Calculated properties

Li$_6$Ho(BO$_3$)$_3$ [P2$_1$/c], Be replacing B, crystallographic site 4e at (0.41, 0.64, 0.34), synthesis conditions most favoring the defect; r²SCAN with HSE06 band edges; formation energy with the Fermi level at midgap 0.19 eV
ordered ZrSe$_{0.5}$S$_{1.5}$ [Pmn2$_1$], conduction electrons; r²SCAN + spin-orbit coupling (remark: The undoped crystal's own electrons and holes change the coefficient by 10 μV/K or more up to 10¹⁸ per cm³ at 900 K, and the second set's often at heavier doping and lower temperature too. Those values hang on the gap, and on giving electrons and holes the same relaxation time. r2SCAN usually makes a gap too narrow. HSE06 gives these bands a gap of 1.45 eV); peak τ-scaled power factor σS²/τ at 300 K 27 ×10¹⁰ W/(m K² s); peak τ-scaled power factor σS²/τ at 600 K 69 ×10¹⁰ W/(m K² s); peak τ-scaled power factor σS²/τ at 900 K 100 ×10¹⁰ W/(m K² s)
YMg$_3$Pd$_2$ [Immm]; DFT-r2SCAN; lightness in the CIE L*a*b* color space 86; CIELAB a* (+ red, − green) -4; color parameter b* 8; C* value in CIELAB color space 9
a-Al$_{0.77}$La$_{0.23}$O$_{1.018}$N$_{0.321}$; r²SCAN+rVV10 (remark: a learned potential made the glass); phonon heat capacity C$_v$(100 K) in the harmonic approximation 0.192 J/g·K; phonon heat capacity C$_v$(150 K) in the harmonic approximation 0.307 J/g·K; phonon heat capacity C$_v$(200 K) in the harmonic approximation 0.404 J/g·K; phonon heat capacity C$_v$(250 K) in the harmonic approximation 0.482 J/g·K; phonon heat capacity C$_v$(300 K) in the harmonic approximation 0.544 J/g·K; phonon heat capacity C$_v$(400 K) in the harmonic approximation 0.627 J/g·K
MoFeCoNi [I$\bar{4}$m2]; r²SCAN + spin-orbit coupling; magnetocrystalline anisotropy constant 0.82 MJ/m³; anisotropy energy E$_{ani}$ 0.12 meV per magnetic atom; magnetic anisotropy field H$_K$ 2.9 T; magnetic hardness parameter √(K/(μ₀M_s²)) 1.41; upper limit of the energy product 103 kJ/m³; spin contribution to the magnetization 0.72 T
Y$_3$SbO$_3$ [C2/m]; DFT-r2SCAN; electron Fröhlich coupling constant 2.18; polaron binding energy for electrons 101 meV; Fröhlich polaron coupling constant for holes 1.48; hole polaron binding energy 69 meV; polaron-renormalised hole mass 0.59 m_0
Mo4Rh8Co3Ru [Cm]; MACE-MPA-0 (machine-learned potential); E$_{form}$ -0.15 eV/atom
WMoRuPt [Ama2], at the lattice parameters of NbMoRuPt; DFT-PBEsol; mean density of states in a window of roughly ±0.2 eV centred on E$_F$ 0.755 states/eV per atom
CaMg4Zn2 [Cmmm]; DFT-r2SCAN; modulus of rigidity (G) 17.8 GPa; tensile modulus 46.8 GPa; Poisson's coefficient ν 0.31; mass per unit volume 2.84 g/cm3; bulk modulus 41.9 GPa; universal elastic anisotropy index 5.8
HfTi$_2$SiC$_4$ [P3m1], +0.8% isotropic strain within the (0001) plane; DFT-PBEsol (remark: doubtful); static relative permittivity 27.6
FeIr$_7$ [Fm$\bar{3}$m]; DFT-HSE06 (remark: not the ground state); minimum optical phonon frequency ω$_{min}$ at the Γ point (imaginary modes negative) 101.4 cm⁻¹
AlB2-type molybdenum diboride, -1.5% isotropic strain within the (11$\bar{2}$0) plane; optB88-vdW; mean density of states in a window of roughly ±0.2 eV centred on E$_F$ 0.500 states/eV per atom; ⟨v$_F$⟩ 6.394 10⁵ m/s; total energy per atom referenced to zero strain 7.914 meV/atom; mean in-plane stress (negative in compression) -9.647 GPa
ZnIn$_2$Ga [P4/mmm]; DFT-r2SCAN; ρλ product along the least favorable axis 7.64 ×10⁻¹⁶ Ω m²
Cd(SeH)Br [C2/m]; r²SCAN+rVV10; DOS effective mass m$_d$* of the conduction band 0.32 m_0; N$_c$ at 300 K 4.4e+18 cm⁻³; CB1–CB2 separation 0.75 eV; hole effective mass m$_h$* 0.80 m_0; effective hole mass for density of states calculations 1.2 m_0; N$_v$ at 300 K 3.4e+19 cm⁻³
ordered Mg$_{0.6}$Zn$_{0.4}$Se$_{0.4}$Te$_{0.6}$ [R3m]; DD-RSH-CAM; theoretical minimum direct band gap 2.408 eV
FePdSbO6 [P-31c]; r²SCAN+U; maximum phonon frequency 695 cm⁻¹; mean vibrational frequency 398 cm⁻¹; Debye temperature from the mean phonon frequency 763 K; largest gap in the phonon spectrum 79 cm⁻¹; vibrational energy at 0 K 74.0 meV/atom; specific heat at constant volume at 298 K 0.429 J/g·K
TlCdVBr6 [C2]; r²SCAN+U+rVV10; DOS effective mass m$_d$* of the conduction band 4.7 m_0; N$_c$ at 300 K 2.5e+20 cm⁻³; spacing of the two lowest conduction bands in the spin channel of the CBM 1.15 eV; hole effective mass m$_h$* 2.1 m_0; effective hole mass for density of states calculations 3.5 m_0; N$_v$ at 300 K 1.6e+20 cm⁻³
Yb$_2$SnGe$_2$ [P4/mbm]; DFT-r2SCAN; elastic modulus c$_{11}$ 91.3 GPa; elastic modulus c$_{12}$ 54.9 GPa; elastic modulus c$_{13}$ 29.6 GPa; elastic modulus c$_{33}$ 119 GPa; elastic modulus c$_{44}$ 39.0 GPa; elastic modulus c$_{66}$ 29.5 GPa
cubic RbBr (100)/InSe (0001) (P6$_3$/mmc) heterojunction; r²SCAN+rVV10 with HSE06 band edges; valence band discontinuity ΔE$_v$ (positive if higher in RbBr) -0.93 eV; conduction band discontinuity ΔE$_c$ (positive if higher in RbBr) 3.31 eV
Pd$_5$TlTe [P4/mmm]; DFT-r2SCAN; DOS at the Fermi level (SOC included) 0.41 per eV per atom
Ba$_2$ZnN$_2$ [I4/mmm]; B3LYP; theoretical VBM–CBM gap 1.87 eV
Ti6Cu4In5Pb [Amm2]; DFT-PBEsol; mean density of states in a window of roughly ±0.4 eV centred on E$_F$ 0.774 states/eV per atom
TiCl2 [R3m], sheet, 2 layers; PET-MAD-S 1.6+D3(BJ) (machine-learned potential); cleavage energy 0.34 J/m^2
rhombohedral PtCoO$_2$ (0001) on top of rhombohedral Ba$_3$As$_2$O$_8$ (0001), lattice match 2; r²SCAN+rVV10; closest atomic contact across the interface 2.06 Å; interface dipole 3.12 eV
Ti$_2$TaWMo$_2$Co$_2$ [Pmm2], superlattice with a 1 + 1 repeat; DFT-r2SCAN; theoretical VBM–CBM gap 0.00 eV
Sc$_4$Ge$_3$ [I$\bar{4}$3d]; DFT-r2SCAN; elongation of the equilibrium crystal shape 1; equilibrium crystal shape (ECS) flatness 1; area-averaged γ of the equilibrium crystal shape (ECS) 1.456 J/m^2; formation energy ΔE$_f$ for a 5 nm crystallite -0.705 eV/atom; degree of sphericity of the equilibrium crystal habit 0.98
K$_2$LiAlP$_2$ [Ibam], Ba replacing K; r²SCAN with HSE06 band edges (remark: further charges may be stable); donor level (+/0) above E$_v$ 2.32 eV; donor ionization energy (+/0) 0.33 eV
amorphous 42.9Al$_2$O$_3$-57.1ZrO$_2$ (mol%); DFT-r2SCAN (remark: a learned potential made the glass); zero-frequency dielectric constant 15.117
BiSF [P3m1]; PET-MAD-S 1.6+D3(BJ) (machine-learned potential); E$_{form}$ -1.41 eV/atom
alpha-boron suboxide; DFT-r2SCAN; vibrational free energy at 50 K 139 meV/atom; vibrational free energy at 100 K 139 meV/atom; vibrational free energy at 200 K 138 meV/atom; vibrational free energy at 298 K 135 meV/atom; vibrational free energy at 600 K 103 meV/atom; vibrational free energy at 1000 K 16 meV/atom
Li$_4$Sr$_3$Si$_2$N$_6$ [C2/m], conduction electrons; r²SCAN + spin-orbit coupling; Seebeck coefficient (1e+18 cm⁻³ doping, 600 K) -599 μV K⁻¹; Seebeck coefficient (1e+19 cm⁻³ doping, 600 K) -401 μV K⁻¹; Seebeck coefficient (1e+20 cm⁻³ doping, 600 K) -208 μV K⁻¹; Seebeck coefficient (1e+21 cm⁻³ doping, 600 K) -64 μV K⁻¹
RbH [P63/mmc], on the lattice of CsH; DFT-r2SCAN; minimum optical phonon frequency ω$_{min}$ at the Γ point (imaginary modes negative) 39.90 cm⁻¹; ⟨ε$_∞$⟩ 2.538; directionally averaged long-wavelength refractive index 1.593; birefringence (n$_e$ − n$_o$) 0.005